Computed values

Within r2SCAN with HSE06 band edges, interstitial H in Mg2OSe (space group Pmmn) (in the growth that favours it most) is found to have a formation energy with the Fermi level at midgap of 2.41 eV.
Within r2SCAN, stibiotantalite (TaSbO4) is found to have a hole effective mass along [001] of 2.1 m₀, a hole effective mass along the a axis of 3.2 m₀ and a hole effective mass along b of 4.3 m₀.
Within HSE06, the calcium–magnesium complex (CaAl–MgAl) in sapphire (aluminium oxide) (remark: the host may rearrange around Ca_Al–Mg_Al(+2); shallow levels aren't counted) is found to have a highest stable charge state of 2 e.
In experiments on unstrained LiTaO3 (R3c), the band gap is 4.7 eV. LiNbO3-type lithium metatantalate (+3% strain applied along the [0001] axis) was studied in HSE06, where its calculated band gap equals 4.8 eV.
Within PBEsol, lead at the ruthenium position (PbRu) (site 1 of 2) in Ru2Si (ruthenium silicide) (space group Pnma) (Pb doping level: 12.5%) is found to have an average DOS within approximately ±0.4 eV of the Fermi level of 0.666 states/eV per atom.
Within PET-OMAD-S (machine-learned potential), TaW3 intermetallic (space group Immm) (+1% (001) biaxial strain) is found to have a lowest ω_opt(Γ) (< 0 if imaginary) of 140.4 cm^-1.
CaZrP2 (space group R-3m) was studied in r2SCAN, where its 4d-projected electron count per Zr site in the occupied bands equals 2.8, its 3p-projected electron count per P site in the occupied bands equals 4.3 and its normalized first moment of the occupied P 3p projected density of states about EF equals -2.41 eV.
Sc4RuPd intermetallic (space group P4/mmm) was studied in r2SCAN, where its ρ_calc equals 5.43 g cm⁻³.
α-Ti3AlC2(0001) covered by hexagonal Ti2AlC(0001) was studied in r2SCAN+rVV10, where its work per unit area to separate the interface into two free surfaces equals 4.70 J/m^2, its minimum atom–atom distance between film and substrate equals 2.86 angstrom and its ΔΦ (Ti2AlC relative to Ti3AlC2) equals 0.44 eV.
A single Cu ↔ Sb site swap in ζ-Cu10Sb3 (charge: 0) was studied in r2SCAN, where its antisite pair formation energy (nearby sites) equals 0.96 eV.
Within r2SCAN, Tl2CaF8 (thallium calcium fluoride) (space group C2/m) is found to have a formation energy from the elements of -2.6 eV atom⁻¹.
Within r2SCAN, Mg5Pt2Bi2 intermetallic (space group Cmce) is found to have an unscreened Drude ħω_p of 3.24 eV, a minimum unscreened plasma energy over polarizations of 3.08 eV, a lowest bulk plasmon energy of 12.43 eV, a negative of the ratio of the real to the imaginary part of the permittivity at 633 nm of 0.27, a total solar absorptance of an opaque surface of 33 % and a daylight transmittance of a 10 nm film of 16 %.
the Sn3GeTe4(10-11) surface (space group R3m) was studied in r2SCAN+rVV10, where its surface energy per unit area equals 0.3 J/m^2.
Pd5AuBi4 intermetallic (space group I4) was studied in r2SCAN (remark: elastically unstable), where its ρ_calc equals 12.4 g cm⁻³.
ZrCu8In3 (space group P3m1) was studied in r2SCAN, where its interband part of Im ε(ω) at a photon energy of 3 eV equals 11 and its interband part of Im ε(ω) at a photon energy of 5 eV equals 7.0.
Within r2SCAN, YNi2RhGa4 intermetallic (space group R-3m) is found to have a mean Bader basin volume V_Bader of Y of 16.7 Å3, a mean Bader basin volume V_Bader of Ni of 14.3 Å3, a mean Bader basin volume V_Bader of Rh of 16.2 Å3 and a mean Bader basin volume V_Bader of Ga of 15.9 Å3.
Within r2SCAN, Li2Pt intermetallic (space group P6/mmm) is found to have a R(450 nm) of 59 %, a R(550 nm) of 58 %, a R(633 nm) of 52 % and a R(650 nm) of 50 %.
NiPd2Sn6 intermetallic (space group P2_1/c) was studied in r2SCAN, where its maximum ρλ over the transport axes equals 22.1 ×10⁻¹⁶ Ω m².
CaAu2 intermetallic (space group P6_3/mmc) was studied in HSE06, where its calculated band gap equals 0.0 eV.
CaYSi2 (space group Cmcm) was studied in r2SCAN, where its Vzz(Si) equals 2.52 ×10²¹ V/m² and its EFG asymmetry parameter η at the Si site equals 0.81.
BaAgSb (barium silver antimonide) (space group P6_3/mmc) was studied in HSE06 with spin–orbit coupling, where its undoped electrical conductivity over relaxation time along the a axis at 300 K equals 0.0041 ×10¹⁸ per Ω m s, its undoped electrical conductivity over relaxation time along the a axis at 600 K equals 0.26 ×10¹⁸ per Ω m s, its undoped electrical conductivity over relaxation time along the a axis at 900 K equals 1.3 ×10¹⁸ per Ω m s, its ratio of c-axis electrical conductivity to relaxation time at 300 K without doping equals 0.00075 ×10¹⁸ per Ω m s, its ratio of c-axis electrical conductivity to relaxation time at 600 K without doping equals 0.051 ×10¹⁸ per Ω m s and its ratio of c-axis electrical conductivity to relaxation time at 900 K without doping equals 0.26 ×10¹⁸ per Ω m s.
BaLaCuTeSe2 (space group Pnma) was studied in r2SCAN+rVV10, where its Vzz(Te) equals 7.87 ×10²¹ V/m² and its EFG asymmetry parameter η at the Te site equals 0.43.
Sr4CoO6 (strontium cobalt oxide) (space group R-3c) was studied in r2SCAN+U, where its Vzz(Co) equals 13.6 ×10²¹ V/m², its EFG asymmetry parameter η at the Co site equals 0.49, its absolute value of eQV_zz/h at the cobalt nucleus equals 138 MHz, its highest Co NQR frequency equals 28.8 MHz, its Vzz(O) equals 10.9 ×10²¹ V/m² and its EFG asymmetry parameter η at the O site equals 0.29.
Within r2SCAN+rVV10, C14H15FeNO2 (space group P21) is found to have a hole effective mass along b of 47 m₀.